crystal	symmetry	theory	remark	result
crednerite CuMnO2	-	MACE-MPA-0 (machine-learned potential)	not the ground state	volume of the unit cell 98.60 Å³; number of formula units Z 2
CrPtPdCu	F222	PET-OMat-S (machine-learned potential)	-	conventional cell volume (16 atoms) 225.3 Å³
MoRu2	P-6m2	vdW-DF3-opt2	-	cell volume V (Z = 2) 85.09 Å³; volume per atom 14.18 Å³
ZrTiS4	P4/nbm	DFT (PBE)	-	cell volume 237.8 Å³; number of formula units Z 2; volume per atom 19.81 Å³